Calculated properties

Compound, Space group, lab value, Theory, Remark, Result
KNiPS4, "P4_2/mnm, #136", -, r²SCAN+rVV10, -, energy above hull (E_hull) 19 meV atom⁻¹; atomization energy per atom 3.81 eV per atom; theoretical density 2.38 g/cc
Rb3AsSe16, "Fd-3, #203", -, r²SCAN+rVV10, -, energy above hull (E_hull) 0.0 meV atom⁻¹; atomization energy per atom 2.85 eV per atom; theoretical density 4.58 g/cc
olivine-type lithium tetrachlorozincate, -, -, r2SCAN, -, energy above hull (E_hull) 0.0 meV atom⁻¹; atomization energy per atom 3.18 eV per atom; theoretical density 2.57 g/cc
post-titanite CaGe2O5, -, CaGe2O5 (phase not stated): density 4.86 g/cm³, r2SCAN, -, energy above hull (E_hull) 0.0 meV atom⁻¹; atomization energy per atom 5.29 eV per atom; theoretical density 5.08 g/cc
Y6IrI10, "P-1, #2", -, r²SCAN+rVV10, -, energy above hull (E_hull) 0.0 meV atom⁻¹; atomization energy per atom 4.32 eV per atom; theoretical density 5.29 g/cc; formation enthalpy with spin-orbit coupling -1.469 eV per atom
Na3Sc3NpSe8, R-3m, -, r²SCAN+rVV10, -, energy above hull (E_hull) 26 meV atom⁻¹; atomization energy per atom 4.62 eV per atom; theoretical density 4.84 g/cc; formation enthalpy with spin-orbit coupling -1.778 eV per atom
BiCrSnO6, "P4_2nm, #102", -, r²SCAN+U, -, energy above hull (E_hull) 82 meV atom⁻¹; theoretical density 7.37 g/cc; formation enthalpy with spin-orbit coupling -1.651 eV per atom
Pm(SO4)F, Pnma, -, r2SCAN, 4f levels left out, energy above hull (E_hull) 1 meV atom⁻¹; theoretical density 4.34 g/cc
Cs4TlBr6, R-3, -, r²SCAN+rVV10, -, energy above hull (E_hull) 22 meV atom⁻¹; atomization energy per atom 3.00 eV per atom; theoretical density 4.38 g/cc; formation enthalpy with spin-orbit coupling -1.681 eV per atom
RhI2Br, "C2/m, #12", -, r²SCAN+rVV10, -, energy above hull (E_hull) 4 meV atom⁻¹; atomization energy per atom 2.97 eV per atom; theoretical density 5.92 g/cc; formation enthalpy with spin-orbit coupling -0.411 eV per atom
MgCl2·12H2O, "P2_1/c, #14", density 1240 kg/m³ (monoclinic), r²SCAN+rVV10, -, energy above hull (E_hull) 5 meV atom⁻¹; atomization energy per atom 3.61 eV per atom; theoretical density 1.30 g/cc
AgH2F3, "C2/c, #15", -, r2SCAN, -, energy above hull (E_hull) 15 meV atom⁻¹; atomization energy per atom 3.20 eV per atom; theoretical density 4.53 g/cc